Simulation summary

According to r2SCAN, ScCoSn (space group P4/nmm) has a largest spin moment within a sphere of 1.43 μB.
According to r2SCAN, Fe₂NbGe (space group Fm3̄m) has a largest spin moment within a sphere of 1.80 μB.
According to r2SCAN, Cr₄ZnAlC₂ (space group P6̄m2) has a largest spin moment within a sphere of 1.46 μB and a best other order less best altermagnet of -62 meV per magnetic atom.
At the r2SCAN+U level, Ca₂CoRhO₆ (space group P1̄) shows a largest spin moment within a sphere of 2.90 μB.
According to r2SCAN, Ta₅Mn₄P₄ (space group I4/m) has a largest spin moment within a sphere of 2.31 μB and a best other order less best altermagnet of -120 meV per magnetic atom.
According to r2SCAN, Sc₂FeAl (space group P4/mmm) has a largest spin moment within a sphere of 2.35 μB.
According to r2SCAN, CoPt5Sb (space group P4/mmm) has a largest spin moment within a sphere of 2.39 μB.
At the r2SCAN+U level, Ba₃Pu₄O₁₂ (space group C2/m) shows a largest spin moment within a sphere of 3.49 μB, a mean spin splitting in the top 1 eV of filled states of 0.038 eV and a mean spin splitting in the bottom 1 eV of empty states of 0.005 eV.